Calculated properties

We ran r2SCAN+rVV10 on Rb3Y2HfS6 (C2/m) and found that its Y-4d N(EF) per eV per Y atom is 0.79, its Hf-5d N(EF) per eV per Hf atom is 1.39 and its S-3p N(EF) per eV per S atom is 0.073.